## In₂GeSe (I4̄2d)
r2SCAN with spin-orbit coupling results
energy gap at the r²SCAN level with spin–orbit interaction: 0.15 eV